Simulation summary

Task: estimate the r²SCAN result for Nb14IrPd (Cmmm).
Answer: color coordinate L* 84, a* 0.00, CIELAB b* 7 and C* value in CIELAB color space 7

Q: What does r2SCAN+U give for NiCuF5 (P-1, triclinic)?
A: The G is 29.4 GPa, the Young's modulus (Y) is 73.5 GPa, the transverse contraction ratio is 0.25, the density is 4.21 g/cm³, the bulk modulus (K) is 41.9 GPa and the A^U is 4.3.

Q: What does r2SCAN with HSE06 band edges give for Ir2P/diamond(111) (remark: this method failed its lab check)?
A: The n-type barrier height is 4.43 eV and the p-type barrier height is 0.86 eV.

Task: estimate the GGA-PBEsol result for ScTiZr6Cu4 (I4mm).
Answer: average volume per atom 18.1 Å³ per atom

Q: What does r²SCAN give for PtLa2O4 (Cmce, orthorhombic)?
A: The average net Bader charge per La atom is 2.11 e, the average net Bader charge per Pt atom is 0.73 e and the average net Bader charge per O atom is -1.24 e.

Task: estimate the Boltzmann equation in r2SCAN result for BaCa2O3 (P-3m1).
Answer: fractional contribution of intermode tunnelling to κph at T = 300 K from the phonon Boltzmann equation in r2SCAN 7.40 %, κph anisotropy ratio (max/min, 300 K, r2SCAN-BTE) 1.32, lowest directional κL at 300 K (r2SCAN) 3.28 W m⁻¹ K⁻¹, r2SCAN Boltzmann-equation mean phonon linewidth relative to frequency at 300 K 3.46 % and average lattice thermal conductivity at 300 K from the Boltzmann transport equation with r2SCAN 3.97 W m⁻¹ K⁻¹

Q: What does r²SCAN give for a Hf-on-Si antisite defect (Hf_{Si}) in non-crystalline HfSiO4 (site average) (remark: the same calculation in HSE06 failed its lab check; a learned potential made the glass)?
A: The (+/0) CTL above the VBM is -0.01 eV and the (0/−) CTL above the VBM is 4.38 eV.

Q: What does r2SCAN with HSE06 band edges give for a C substitutional on O (C_{O}) in triclinic WO3 (P-1, triclinic) (Wyckoff 2i, x = 0.22, y = 0.03, z = 1.01, growth conditions giving the defect its lowest formation energy) (remark: further charges may be stable)?
A: The formation energy at the VBM for charge state 0 is 4.23 eV and the formation energy at the VBM for charge state -2 is 10.38 eV.

Q: What does r2SCAN+D3(BJ) give for SrClI (C2/m, monoclinic)?
A: The average volume per atom is 36.2 Å³ per atom.

Q: What does r2SCAN with the coupling to phonons give for Zr5HfN3 (Cmmm, orthorhombic)?
A: The Sommerfeld constant γ from r2SCAN is 12.70 mJ/(mol K²).

Q: What does r²SCAN give for YbN2H4 (I41/amd, tetragonal)?
A: The electric field gradient Vzz at N is -7.19 ×10²¹ V/m², the EFG asymmetry (N) is 0.85, the absolute value of eQV_zz/h at the nitrogen nucleus is 3.55 MHz, the frequency of the uppermost N NQR line is 3.42 MHz, the electric field gradient Vzz at H is 3.61 ×10²¹ V/m² and the EFG asymmetry (H) is 0.08.

Task: estimate the r²SCAN result for Mo9NiSi6 (I-42m).
Answer: Mo 4d electron count per atom (filled states) 5.4, mean energy of the filled molybdenum 4d states measured from the Fermi level -3.01 eV, Ni 3d electron count per atom (filled states) 8.8, mean energy of the filled nickel 3d states measured from the Fermi level -2.53 eV, Si 3p electron count per atom (filled states) 2.7 and mean energy of the filled silicon 3p states measured from the Fermi level -4.47 eV

Task: estimate the AM05 result for Rh3Th7 (P63mc, hexagonal).
Answer: ΔHf -0.53 eV atom⁻¹
As measured, Rh3Th7 (P63mc) has a formation enthalpy of -757.3 kJ/mol, or -0.7849 eV/atom (hexagonal, 298 K).

Task: estimate the PBE+D3 result for perovskite KMgF3 (Pm-3m).
Answer: bulk elastic modulus 70 GPa
When it is measured, the bulk modulus is 75.11 GPa (cubic perovskite, 293 K, adiabatic, from single-crystal elastic constants, ultrasonic pulse).

Task: estimate the r²SCAN result for Pd3Pt2Co2Fe (I4mm, tetragonal) (1/1 superlattice).
Answer: DOS near EF (about ±0.4 eV) 0.729 states/eV per atom, spin polarisation near the Fermi level -47.24 % and maximum spin magnetic moment on a single atom 3.245 μ_B

Task: estimate the MS-PBEl result for TaTiSe4 (C2/m, monoclinic) (keeping the HfTaSe4 lattice).
Answer: calculated energy gap 0.00 eV

Q: What does r²SCAN give for In4PtPd3 (R-3m, rhombohedral)?
A: The unscreened Drude plasma energy is 7.48 eV, the minimum unscreened ħω_p over polarizations is 7.20 eV, the lowest plasmon energy ħω_pl is 11.55 eV, the LSPR quality factor −ε′/ε″ (λ = 633 nm) is 0.47, the solar absorptance of an opaque sample is 30 % and the visible light transmittance of a 10 nm film is 43 %.

Task: estimate the r²SCAN result for Ga4PdNiY2 (Amm2, orthorhombic).
Answer: average atomic basin volume of yttrium from Bader analysis 15.3 Å³, average atomic basin volume of nickel from Bader analysis 16.7 Å³, average atomic basin volume of palladium from Bader analysis 21.2 Å³ and average atomic basin volume of gallium from Bader analysis 18.3 Å³

Task: estimate the r²SCAN result for ZnAg2Y3 (P4/mmm, tetragonal).
Answer: average atomic basin volume of yttrium from Bader analysis 17.4 Å³, average atomic basin volume of silver from Bader analysis 30.3 Å³ and average atomic basin volume of zinc from Bader analysis 27.6 Å³

Task: estimate the r2SCAN+rVV10 result for 1L-PbI2 contacted by TiC(100).
Answer: unrelaxed work of separation W_sep 0.278 J m⁻², sheet-to-surface distance 3.454 Å, contact work function 4.677 eV and vacuum level change (sheet-covered minus bare surface) -0.214 eV

Task: estimate the LDA result for Ti13Se12S14 (P-3m1, trigonal).
Answer: ΔHf -1.26 eV atom⁻¹

Task: estimate the r²SCAN result for amorphous W90Si10 (remark: a learned potential made the glass; some cells are partly ordered; this method failed its lab check).
Answer: total thermal conductivity at 600 K 10.3 W m⁻¹ K⁻¹

Task: estimate the r²SCAN result for CuAu-ordered GaAlAs2 (P-4m2).
Answer: average linear thermal expansion coefficient at 1000 K 6.3 ppm/°C and average linear thermal expansion coefficient at 1300 K 6.3 ppm/°C

Q: What does r2SCAN+SOC give for NbTi2 (Cmcm, orthorhombic)?
A: The DOS near EF (about ±0.2 eV) is 1.214 states/eV per atom.

Task: estimate the HSE result for KBCl4 (P21/m, monoclinic).
Answer: calculated energy gap 7.33 eV

Q: What does r²SCAN give for Ga2ZnZr (P4/mmm, tetragonal)?
A: The bulk elastic modulus is 112 GPa.

Q: What does r²SCAN give for Ca2SrGe4 (Immm, orthorhombic)?
A: The elastic stiffness C11 is 102 GPa, the elastic stiffness C12 is 30.0 GPa, the elastic stiffness C13 is 26.0 GPa, the elastic stiffness C22 is 94.4 GPa, the elastic stiffness C23 is 21.0 GPa and the elastic stiffness C33 is 87.0 GPa.

Q: What does r2SCAN with spin–orbit coupling give for Zr2V3Mn (R-3m)?
A: The vanadium orbital moment m_orb for S ∥ c is -0.018 μ_B.

Task: estimate the r2SCAN+rVV10 result for BiSbBr6 (C2, monoclinic).
Answer: E_exf 11.1 meV/Å², energy of exfoliation 60 meV atom⁻¹ and single-layer ionisation potential 6.96 eV

Q: What does r2SCANh give for Ca2BiAsO6 (Cmc21)?
A: The calculated energy gap is 4.42 eV.

Task: estimate the r²SCAN result for SnZnSi2O6 (C2/c, monoclinic).
Answer: electric field gradient Vzz at Zn 11.5 ×10²¹ V/m², EFG asymmetry (Zn) 0.49, absolute value of eQV_zz/h at the zinc nucleus 33.9 MHz, frequency of the uppermost Zn NQR line 9.74 MHz, electric field gradient Vzz at Sn -22.3 ×10²¹ V/m² and EFG asymmetry (Sn) 0.46

Q: What does vdW-DF-cx give for Cu2NiIr (C2/m, monoclinic) (under biaxial strain of +1% in the (100) plane)?
A: The DOS near EF (about ±0.2 eV) is 1.056 states/eV per atom and the ⟨vF⟩ is 2.693 10⁵ m/s.